Calculated properties

Crystal	Symmetry	System	Functional	Remark	Result
silver pyrosulfate	C2/m, no. 12	-	r2SCAN meta-GGA	-	energy above hull 60 meV/atom; cohesive energy 3.89 eV/atom; density 4.26 g/cm³
K3Ta3O6(BO3)2	P-62m, no. 189	-	HSE06 hybrid DFT	-	electronic permittivity 3.64; refractive index 1.91; birefringence 0.045; reflectance below the gap 0.097; electronic polarisability 29.3 Å³ per formula unit
Tl3Dy2SbTe6	C2/m	-	r2SCAN+rVV10	-	mean electron effective mass 0.21 electron masses
ZnGe4O9	C2, no. 5	-	HSE06 hybrid DFT	-	lowest optical phonon at the zone centre (negative if imaginary) -92.27 cm⁻¹
InRh2Te3	P-3m1, no. 164	-	r2SCAN meta-GGA	-	nearest neighbours (Rh–Te) 2.61 Å; nearest neighbours (In–Rh) 2.75 Å
HgPbS2	P-4m2, no. 115	1 GPa	HSE06 hybrid DFT	-	volume 30.0 Å³ per atom
4H-aluminum nitride	-	H interstitial defect (H_i), at the allowed chemical potentials that minimize its formation energy	r2SCAN with HSE06 band edges	-	formation energy with Fermi level in mid gap 2.29 eV
a-(HfO2)0.699(La2O3)0.205(SrO)0.096	-	-	r2SCAN+rVV10	a learned potential made the glass	density 7.79 g/cm³
zinc tetracyanoplatinate	P42/mcm, no. 132	-	r2SCAN meta-GGA	-	hydrostatic bulk modulus 35.3 GPa
silver ferrite	R-3m, no. 166	temperature: 300	Boltzmann equation in PET-OMat, on a structure that the potential relaxed and DFT didn't	-	share of the lattice thermal conductivity that is tunnelling between modes at 300 K by the Boltzmann equation in a learned potential 0.74 %; share of the heat-carrying phonons' scattering that is by four-phonon collisions at 300 K by the Boltzmann equation in a learned potential 16.0 %; free path beyond which half of the heat is carried at 300 K by the Boltzmann equation in a learned potential 44.3 nm; lattice thermal conductivity along a at 300 K by the Boltzmann equation in a learned potential 16.06 W/(m K); lattice thermal conductivity along b at 300 K by the Boltzmann equation in a learned potential 16.06 W/(m K); lattice thermal conductivity along c at 300 K by the Boltzmann equation in a learned potential 25.07 W/(m K)
KNaPH	P3m1, no. 156	-	AM05	-	volume 23.0 Å³ per atom
HfZrCN	P4mm, no. 99	-	GGA-PBEsol	-	refractive index at 589 nm 1.701; refractive index at 193 nm 2.181; extinction coefficient at 193 nm 1.751
HfZrCo2Zn	Imm2, no. 44	under uniaxial strain of +2.25% in the [010] direction	r2SCAN meta-GGA	-	longest distance from Hf to its first shell of neighbours 3.376 Å; mean transverse strain -0.662 %
RbBa(NH2)3	C2/c, no. 15	-	r2SCAN meta-GGA	-	bulk modulus 18 GPa
SrAg2SnSe2S2	C2	-	r2SCAN+rVV10 shifted to the HSE06 gap	-	refractive index at long wavelengths 2.62; electronic permittivity 6.85; refractive index at 589 nm 2.94; birefringence at long wavelengths 0.237; birefringence at 589 nm 0.381; onset of direct absorption at 1 per μm 2.06 eV
orthorhombic magnesium tin nitride	-	N self-interstitial (N_i)	HSE06 hybrid DFT	-	transition level above valence band (+2/+1) 0.57 eV; transition level below conduction band (+2/+1) 1.70 eV; transition level above valence band (+1/0) 1.67 eV; transition level below conduction band (+1/0) 0.60 eV
Ta2VMn	P4/mmm, no. 123	-	r2SCAN meta-GGA	-	resistivity times mean free path along worst axis 8.17 ×10⁻¹⁶ Ω m²
defect chalcopyrite cadmium indium telluride	I-4, no. 82	-	r2SCAN+rVV10	-	rms displacement at 298 K (Cd, c) 0.148 Å; rms displacement at 298 K (Cd, perpendicular to c) 0.143 Å; rms displacement at 298 K (In, c) 0.127 Å; rms displacement at 298 K (In, perpendicular to c) 0.135 Å; rms displacement at 298 K (Te, c) 0.127 Å; rms displacement at 298 K (Te, perpendicular to c) 0.128 Å
Na5Ho4Si4O16F	I-4, no. 82	-	r2SCAN meta-GGA	-	largest longitudinal e 0.16 C/m²; largest longitudinal d 1.7 pC/N; largest shear d 7.1 pC/N; size of hydrostatic d 0.0 pC/N; largest longitudinal g 16.8 mV m/N; largest thickness coupling k2 0.1 %
Cd4NiO5	C2/m, no. 12	-	r2SCAN+U	-	shear modulus 58 GPa; Young's modulus 156 GPa
ZnSc2Se4 spinel	-	-	r2SCAN meta-GGA	-	vibrational free energy (50 K) 29 meV/atom; vibrational free energy (100 K) 25 meV/atom; vibrational free energy (200 K) 5 meV/atom; vibrational free energy (298 K) -26 meV/atom; vibrational free energy (600 K) -163 meV/atom; vibrational free energy (1000 K) -406 meV/atom
CaNi4As2	P42/mnm, no. 136	-	the RPA on formation and cohesion (on r2SCAN's orbitals)	from grey As	formation energy by the RPA -0.496 eV per atom
crystalline CrMo on an a-Al2O3 substrate, with 4.5 O/nm² at the interface	-	-	r2SCAN with HSE06 band edges	a learned potential made the glass; doubtful	hole barrier 4.073 eV
Cu2HgGeTe2Se2	C2, no. 5	n-type conduction	HSE06+SOC	-	highest power factor over relaxation time (300 K) 3.6 ×10¹⁰ W/(m K² s); highest power factor over relaxation time (600 K) 12 ×10¹⁰ W/(m K² s); highest power factor over relaxation time (900 K) 22 ×10¹⁰ W/(m K² s)